[DFT-PBE] hexagonal Ge₃Nd₂Zn₆ [P-62m] (remark: 4f moments left out): magnetic moment = 0.00 μB/formula unit
[r2SCAN+rVV10] orthorhombic Cl₈Li₂PuTl [Cmmm]: net magnetic moment = 5.00 μB/formula unit
[DFT-PBE] triclinic LiO₄Re [P1]: net magnetic moment = 0.00 μB/formula unit
[r2SCAN+U] rhombohedral CsNiO₈Se₂ [R-3]: total magnetic moment = 0.00 μB/formula unit
[r2SCAN+rVV10] CsLiNpCl6 [P-31c]: magnetic moment per formula unit = 3.00 μB
[r2SCAN+U] rhombohedral CsI₆PuTl₂ [R3]: total spin moment = 5.0 μB per formula unit
[DFT-PBEsol] rhombohedral BGd₂ [R-3m] (remark: another spin order may be lower): net magnetic moment = 15.35 μB per formula unit
[DFT (r2SCAN)] NaBH4 [P42/nmc]: total spin moment = 0.00 μB/formula unit
[r2SCAN+rVV10] hexagonal BiLaPd [P6₃mc]: net magnetic moment per f.u. = 0.00 Bohr magnetons
[rev-vdW-DF2] tetragonal BeF₂O₂Si [P-42₁m]: total spin moment per formula unit = 0.00 μB
[DFT (r2SCAN)] hexagonal MoNO [P-6m2]: net moment = 0.00 μB/formula unit
[DFT-PBEsol] trigonal CoCu₃Pt₂ [P3m1] (remark: another spin order may be lower): net magnetic moment = 1.95 μB/formula unit
[r2SCAN+U] spinel CoFe2O4 [Fd-3m]: total spin moment = 7.0 μB per formula unit
[DFT-PBEsol] rhombohedral Mg₂MnS₈Sc₃ [R-3m] (remark: another spin order may be lower): magnetic moment = 4.00 μB per formula unit
[DFT-PBEsol] cubic AlRu₃ [Fm-3m] (remark: another spin order may be lower): M_tot = 1.25 μB per formula unit
[DFT-PBE] orthorhombic S₃SnSr [Pnma]: net magnetic moment = 0.00 μB per formula unit
[DFT-PBE] Ba2Mg2Sb2Se [R-3m]: net moment per formula unit = 0.00 μB
[DFT (r2SCAN)] LiB6N4 [P-3m1]: magnetic moment = 0.00 μB per formula unit
[DFT (r2SCAN)] monoclinic FeO₄PTl [C2/c]: M_tot = 0.00 μB per formula unit
[hybrid DFT (HSE06)] spinel Ga₂O₄Zn [Fd-3m]: total magnetic moment = 0.00 μB/formula unit
[DFT (r2SCAN)] BaPbSi2O6 [Cmcm]: total spin moment = 0.00 μB/formula unit
[DFT (r2SCAN)] orthorhombic BaCuO₆Se₂ [Pmn2₁]: total spin moment = 1.0 μB/formula unit
[DFT (r2SCAN)] monoclinic MgMo₃O₆ [Cm]: magnetic moment per formula unit = 0.00 μB
[WC] cubic Fe₄GdMg [F-43m] (remark: not the ground state): magnetic moment = 14.02 μB/formula unit
[DFT (r2SCAN)] B2 TiRu [Pm-3m]: magnetic moment = 0.00 μB per formula unit
[r2SCAN+rVV10] BeSnTe2 [P3m1]: total spin moment per formula unit = 0.00 μB
[DFT (r2SCAN)] hexagonal Al₂O₄Sr [P6₃]: magnetic moment = 0.00 μB per formula unit
[optB88-vdW+SOC] cubic Os₂Pu [Fd-3m]: total magnetic moment = 3.77 μB/formula unit
[DFT (r2SCAN)] AlZr12Sn2RuO32 [Fmm2]: total spin moment = 0.00 μB per formula unit
[hybrid DFT (HSE06)] orthorhombic AsFe₅Sb₃ [Imm2] (remark: another spin order may be lower): net magnetic moment = 13.48 μB per formula unit
[DFT (r2SCAN)] triclinic F₆GePb [P-1]: magnetic moment = 0.00 μB per formula unit
[DFT-PBEsol] trigonal Co₃Fe₂Ga [P-3m1]: total magnetic moment = 9.62 μB/formula unit